r²SCAN predicts that ordered Sr0.2Ca0.8Sn3 (P4/mmm, #123) has a states at the Fermi level of 0.23 per eV per atom.

r²SCAN+rVV10 gives NpAsTe (P2_1/m, #11) a states at the Fermi level of 0.26 per eV per atom.

r²SCAN predicts that SrPt2Au3 (P6/mmm, #191) has a states at the Fermi level of 0.37 per eV per atom.

r²SCAN+rVV10 predicts that SrCa2AgN (P4/mmm) has a states at the Fermi level of 0.53 per eV per atom.

r²SCAN predicts that Ti6SnN (R-3m, #166) has a states at the Fermi level of 0.46 per eV per atom.

r²SCAN predicts that Sc12Co6Cu (Im-3) has a states at the Fermi level of 0.73 per eV per atom.

r²SCAN gives Ba2Pt4CuGe3 (P-4m2) a states at the Fermi level of 0.51 per eV per atom.

r²SCAN gives Pb2MgIrO6 (P2_1/c, #14) a states at the Fermi level of 0.060 per eV per atom.

r²SCAN predicts that V3ZnN (Cmcm, #63) has a states at the Fermi level of 0.40 per eV per atom.

r²SCAN predicts that Ti5MnIr6 (P2/m, #10) has a states at the Fermi level of 0.65 per eV per atom.

r²SCAN predicts that YSc5In4 (P4/mmm, #123) has a states at the Fermi level of 0.59 per eV per atom.

r²SCAN predicts that Y2Sc (Cm) has a states at the Fermi level of 0.86 per eV per atom.

r²SCAN+rVV10 predicts that EuBiSb (Cmcm, #63) has a states at the Fermi level of 0.43 per eV per atom.

r²SCAN predicts that ordered NiIn0.5Al0.5 (P6_3/mmc, #194) has a states at the Fermi level of 0.42 per eV per atom.

r²SCAN gives Zr8RhPd3 (P4/mmm, #123) a states at the Fermi level of 0.71 per eV per atom.

r²SCAN predicts that YPd4Si2 (P4_2/mnm, #136) has a states at the Fermi level of 0.45 per eV per atom.

r²SCAN predicts that NiCu2P (R3m, #160) has a states at the Fermi level of 0.42 per eV per atom.

r²SCAN+rVV10 gives BaSrZn3 (Cmcm) a states at the Fermi level of 0.80 per eV per atom.

r²SCAN predicts that Ni2Pt9Zn (P4/mmm) has a states at the Fermi level of 1.06 per eV per atom.

r²SCAN predicts that Ca2MgZn4In3 (P-4m2) has a states at the Fermi level of 0.40 per eV per atom.

r²SCAN gives V4Pt5Au (P4/mmm, #123) a states at the Fermi level of 0.62 per eV per atom.

r²SCAN predicts that Ti8Sn2Sb (C2/m, #12) has a states at the Fermi level of 0.56 per eV per atom.

r²SCAN+rVV10 predicts that CoTaTe2 (P2_1/c, #14) has a states at the Fermi level of 0.21 per eV per atom.

r²SCAN gives Yb2Cu(BO3)2 (C2/m, #12) a states at the Fermi level of 1.06 per eV per atom.

r²SCAN gives Hf4Nb2Al3C3 (C2/c) a states at the Fermi level of 0.32 per eV per atom.

r²SCAN+rVV10 predicts that Sc2BiTe (Pbcm, #57) has a states at the Fermi level of 0.49 per eV per atom.

r²SCAN gives Sr11In3Al4 (Fm-3m) a states at the Fermi level of 0.33 per eV per atom.

r²SCAN predicts that NiRh2PtAl4 (R-3m) has a states at the Fermi level of 0.59 per eV per atom.

r²SCAN predicts that Mg3In3Sn2 (Pmmm) has a states at the Fermi level of 0.38 per eV per atom.

r²SCAN+rVV10 gives Ag2PSe5 (P1, #1) a states at the Fermi level of 0.32 per eV per atom.

r²SCAN gives CoNiP (Pnma, #62) a states at the Fermi level of 0.31 per eV per atom.

r²SCAN+U gives Cu2NiGeO4 (Fmm2) a states at the Fermi level of 0.13 per eV per atom.